Computed values

crystal, space group, theory, B_hf at Fe (Fermi contact term) [T]
Y2FeCrO6, P21/c, "r2SCAN, contact part", 27.6